(C4N4S4Cl2)(PF6) (C2/c) by r²SCAN+rVV10 shifted to the HSE06 gap -> direct absorption coefficient at 589 nm 44 per μm
AuAsF6 (Ia-3) by r²SCAN shifted to the HSE06 gap -> direct absorption coefficient at 589 nm 0.00 per μm, ideal solar cell efficiency η (thickness L = 0.5 μm, direct absorption) 5.1 %
Sr<sub>3</sub>V<sub>5</sub>O<sub>12</sub> (I4<sub>1</sub>/acd) by r²SCAN+U shifted to the HSE06 gap -> direct absorption coefficient at 589 nm 11 per μm, ideal solar cell efficiency η (thickness L = 0.5 μm, direct absorption) 21.6 %
LaCu<sub>7</sub>O<sub>12</sub> (Im-3) by r²SCAN shifted to the HSE06 gap -> direct absorption coefficient at 589 nm 80 per μm, ideal solar cell efficiency η (thickness L = 0.5 μm, direct absorption) 21.5 %